Simulation summary

MACE-MPA-0 (machine-learned potential) predicts that FeGa4 in Im-3m has a cell volume (10 atoms) of 167.0 Å³ and a volume per atom of 16.70 Å³. optB86b-vdW predicts that Hf4AuGeC2 in P-6m2 has a cell volume of 128.3 Å³ and a number of formula units Z of 1. DFT-r2SCAN predicts that Ti3Au2B4 in P-3m1 has a cell volume of 103.7 Å³ and a number of formula units Z of 1. DFT-HSE06 predicts that boron nitride in P63/mmc has a cell volume of 43.48 Å³, a number of atoms in the cell of 4 and a volume per atom of 10.87 Å³. DFT-HSE06 predicts that C15 GdFe2 has a cell volume (24 atoms) of 428.9 Å³. MACE-MPA-0 (machine-learned potential) predicts that CaB2SnO6 in R-3c has a cell volume (hexagonal axes, Z = 6) of 689.3 Å³ and a volume per atom of 11.49 Å³. DFT-r2SCAN gives indium(II) sulfide in Pnma a cell volume (Z = 8) of 429.9 Å³. DFT-r2SCAN gives ordered BaZn0.5Cd1.5Ge2 in C222 a cell volume (20 atoms) of 485.5 Å³. r2SCAN+rVV10 gives LiBaPt in P4/nmm a cell volume of 144.5 Å³, a number of atoms in the cell of 6 and a volume per atom of 24.08 Å³. MACE-MPA-0 (machine-learned potential) predicts that La2AgAuO6 in Pm has a cell volume (Z = 1) of 154.3 Å³. DFT-PBE gives YFeTe3 in Pm-3m a cell volume (5 atoms) of 137.3 Å³. DFT-r2SCAN gives BaCaYSbO6 in F-43m a cell volume (40 atoms) of 579.6 Å³ and a volume per atom of 14.49 Å³. DFT-r2SCAN gives tetragonal strontium tungsten oxide a cell volume (Z = 4) of 352.3 Å³ and a volume per atom of 14.68 Å³. DFT-r2SCAN gives Pb6SiO8 in P31c a cell volume of 608.7 Å³ and a number of atoms in the cell of 30. DFT-r2SCAN predicts that HfMoN2 in P4/mmm has a cell volume (4 atoms) of 43.36 Å³. DFT-PBE gives Sm2NiSi4 in Cmcm a cell volume (Z = 4) of 551.0 Å³.